Computed values

r²SCAN+rVV10 shifted to the HSE06 gap run on Cs3Pb2SnCl9 (space group P-3m1) finished: refractive index at long wavelengths = 2.01, electronic permittivity = 4.03, refractive index at 589 nm = 2.29, birefringence at long wavelengths = 0.001, birefringence at 589 nm = 0.002, onset of direct absorption at 1 per μm = 2.11 eV
r²SCAN+rVV10 shifted to the HSE06 gap run on LiNO3·3H2O (space group Cmcm) finished: refractive index at long wavelengths = 1.51, electronic permittivity = 2.28, refractive index at 589 nm = 1.52, birefringence at long wavelengths = 0.188, birefringence at 589 nm = 0.200, Abbe number = 50; vs experiment: refractive index = 1.49 (single crystal, at 589 nm, middle principal value)
r²SCAN+rVV10 shifted to the HSE06 gap run on C12H12O4 (space group C2/m) finished: refractive index at long wavelengths = 1.64, electronic permittivity = 2.69, refractive index at 589 nm = 1.66, birefringence at long wavelengths = 0.118, birefringence at 589 nm = 0.126, Abbe number = 58
r²SCAN+U shifted to the HSE06 gap run on SrGaWO5 (space group C2/c) finished: refractive index at long wavelengths = 2.18, electronic permittivity = 4.73, refractive index at 589 nm = 1.86, birefringence at long wavelengths = 0.346, birefringence at 589 nm = 0.804, onset of direct absorption at 1 per μm = 1.51 eV
r²SCAN shifted to the HSE06 gap run on YAuOSe (space group Cmme) finished: refractive index at long wavelengths = 2.92, electronic permittivity = 8.53, refractive index at 589 nm = 3.62, birefringence at long wavelengths = 0.176, birefringence at 589 nm = 1.292, onset of direct absorption at 1 per μm = 1.95 eV
r²SCAN+rVV10 shifted to the HSE06 gap run on KNaS2 (space group P-62m) finished: refractive index at long wavelengths = 1.83, electronic permittivity = 3.34, refractive index at 589 nm = 1.88, birefringence at long wavelengths = 0.296, birefringence at 589 nm = 0.329, onset of direct absorption at 1 per μm = 4.31 eV
r²SCAN shifted to the HSE06 gap run on Mg2InSbO6 (space group R3) finished: refractive index at long wavelengths = 1.87, electronic permittivity = 3.49, refractive index at 589 nm = 1.90, birefringence at long wavelengths = 0.022, birefringence at 589 nm = 0.022, Abbe number = 36
r²SCAN+rVV10 shifted to the HSE06 gap run on Tl3SbS3 (space group R3m) finished: refractive index at long wavelengths = 3.02, electronic permittivity = 9.10, refractive index at 589 nm = 3.69, birefringence at long wavelengths = 0.192, birefringence at 589 nm = 0.272, onset of direct absorption at 1 per μm = 1.99 eV
r²SCAN+U shifted to the HSE06 gap run on GeV(BO3)2 (space group R-3) finished: refractive index at long wavelengths = 1.84, electronic permittivity = 3.37, refractive index at 589 nm = 1.86, birefringence at long wavelengths = 0.077, birefringence at 589 nm = 0.080, Abbe number = 43
r²SCAN shifted to the HSE06 gap run on LiLa2US6 (space group P2_1/c) finished: refractive index at long wavelengths = 2.45, electronic permittivity = 6.00, refractive index at 589 nm = 2.58, birefringence at long wavelengths = 0.040, birefringence at 589 nm = 0.044, Abbe number = 14
r²SCAN+rVV10 shifted to the HSE06 gap run on SiTe (space group C2) finished: refractive index at long wavelengths = 3.24, electronic permittivity = 10.5, refractive index at 589 nm = 2.81, birefringence at long wavelengths = 0.269, birefringence at 589 nm = 1.808, onset of direct absorption at 1 per μm = 1.21 eV
r²SCAN+rVV10 shifted to the HSE06 gap run on Ba2Ca2BiAsO (space group I4mm) finished: refractive index at long wavelengths = 2.86, electronic permittivity = 8.19, refractive index at 589 nm = 3.13, birefringence at long wavelengths = 0.223, birefringence at 589 nm = 0.067, onset of direct absorption at 1 per μm = 0.91 eV
r²SCAN+rVV10 shifted to the HSE06 gap run on C4H6N4O (space group P2_1/c) finished: refractive index at long wavelengths = 1.74, electronic permittivity = 3.03, refractive index at 589 nm = 1.78, birefringence at long wavelengths = 0.193, birefringence at 589 nm = 0.211, Abbe number = 28
r²SCAN+rVV10 shifted to the HSE06 gap run on CsCaPmBr6 (space group P-31c) finished: refractive index at long wavelengths = 1.71, electronic permittivity = 2.93, refractive index at 589 nm = 1.74, birefringence at long wavelengths = 0.002, birefringence at 589 nm = 0.001, Abbe number = 31
r²SCAN+rVV10 shifted to the HSE06 gap run on C2H18N18 (space group P-1) finished: refractive index at long wavelengths = 1.75, electronic permittivity = 3.05, refractive index at 589 nm = 1.81, birefringence at long wavelengths = 0.446, birefringence at 589 nm = 0.568, onset of direct absorption at 1 per μm = 3.42 eV
r²SCAN shifted to the HSE06 gap run on La3NpO4Cl4 (space group P4mm) finished: refractive index at long wavelengths = 1.97, electronic permittivity = 3.88, refractive index at 589 nm = 2.01, birefringence at long wavelengths = 0.056, birefringence at 589 nm = 0.075, Abbe number = 28